DFT results

According to DFT (r2SCAN), Al6PtIr5 [Cmmm, #65] has an E_hull of 40 meV/atom, a cohesive energy Ec of 6.25 eV atom⁻¹, a DOS at the Fermi level of 0.23 per eV per atom, a bare electronic specific heat coefficient γ of 6.5 mJ/(mol K²), a density of 13.4 g/cm^3 and a ΔEf with SOC of -0.979 eV atom⁻¹.

According to DFT (r2SCAN), Zn4MgLa3 [R-3m, #166] has an E_hull of 53 meV/atom, a cohesive energy Ec of 2.71 eV atom⁻¹, a DOS at the Fermi level of 0.71 per eV per atom, a bare electronic specific heat coefficient γ of 13.36 mJ/(mol K²) and a density of 5.94 g/cm^3.

Measurements on BaO (Fm-3m) find a standard entropy of 70.42 J/(mol K) (298 K). Measurements on BaO (NaCl type, Fm-3m) find a linear thermal expansion coefficient of 12.8 10⁻⁶/K (mean coefficient on heating, labelled alpha-1000). Measurements on BaO (rock salt, Fm-3m) find a Grüneisen parameter of 1.555 (280 K) and a heat capacity of 46 J/(mol K) (293 K). At the DFT (r2SCAN) level, BaO [F-43m, #216] shows a mean coefficient of linear thermal expansion at T = 300 K of 3.413 ppm/K, a mean Gruneisen parameter ⟨γ⟩ (300 K) of 0.372, a CP(T = 300 K) of 45.66 J/(mol K) and a standard entropy at 298.15 K of 69.10 J/(mol K).

At the DFT (r2SCAN) level, SnNi3Y4 [Pmm2, #25] shows an E_hull of 96 meV/atom, a cohesive energy Ec of 4.65 eV atom⁻¹, a DOS at the Fermi level of 0.79 per eV per atom, a bare electronic specific heat coefficient γ of 14.96 mJ/(mol K²), a density of 6.11 g/cm^3 and a ΔEf with SOC of -0.443 eV atom⁻¹.

At the DFT (r2SCAN) level, In2AgMgSc4 [R-3m, #166] shows an E_hull of 18 meV/atom, a cohesive energy Ec of 3.58 eV atom⁻¹, a DOS at the Fermi level of 0.83 per eV per atom, a bare electronic specific heat coefficient γ of 15.60 mJ/(mol K²) and a density of 5.16 g/cm^3.

According to DFT (r2SCAN), Cu4MgY [F-43m, #216] has an E_hull of 0.0 meV/atom, a cohesive energy Ec of 3.79 eV atom⁻¹, a DOS at the Fermi level of 0.39 per eV per atom, a bare electronic specific heat coefficient γ of 5.58 mJ/(mol K²) and a density of 6.62 g/cm^3.

According to DFT (r2SCAN), InNbNi2 [Fm-3m, #225] has an E_hull of 51 meV/atom, a cohesive energy Ec of 4.74 eV atom⁻¹, a DOS at the Fermi level of 0.54 per eV per atom, a bare electronic specific heat coefficient γ of 5.12 mJ/(mol K²) and a density of 9.33 g/cm^3.

According to DFT (r2SCAN), FeTaBC amorphous alloy (atomic ratio Fe:Ta:B:C = 67:5:22:6) (remark: a learned potential made the glass) has a vibrational entropy at 300 K of 2.84 k_B per atom and a ZPE of 52.7 meV/atom.